Computed values

| crystal | space group | case | theory | result |
|---|---|---|---|---|
| ZnSn6CdO8 | Pm | neutral Sn monovacancy (site 6 of 6), calculated in a cell of 32 atoms | r2SCAN meta-GGA | electronic DOS in a window of about ±0.4 eV centered on the Fermi energy 0.128 states/eV per atom |
| RhNaF4 | Pnna | - | r2SCAN meta-GGA | ΔE_f -2.20 eV per atom |